Calculated properties

* Ga5Rh6Zr in Cmmm, no. 65: DFT-r2SCAN shortest Rh–Ga bond length 2.57 angstrom, shortest Zr–Rh bond length 2.71 angstrom
* r-BN in R3m, no. 160: r²SCAN+rVV10 E_form -1.41 eV atom⁻¹; vs experiment: formation enthalpy = -247.6 kJ/mol (r-BN (rhombohedral), 298 K, derived from measured w-BN to r-BN transformation enthalpy, transformation enthalpy calorimetry)
* PdPt2Fe3 (101) surface in P4/mmm, no. 123, 10.4 Å film: DFT-r2SCAN electron work function 4.44 eV
* perovskite RhSmO3: DFT-r2SCAN largest phonon frequency in the Brillouin zone 638 cm-1, highest LO phonon frequency at Γ 638 cm-1, phonon band center 338 cm-1, ΘD from the first moment of the phonon DOS 649 K, width of the largest phonon bandgap 0 cm-1, energy of zero-point lattice vibrations 62.9 meV atom⁻¹